Computed values

At the PBEsol on HSE06 bands+SOC level, BeCN<sub>2</sub> (I-4m2) (+4.5% biaxial strain in the (001) plane) (remark: doubtful) shows an in-plane averaged hole mobility μ<sub>h</sub> (strained plane, T = 300 K) of 44.48 cm²/(V s).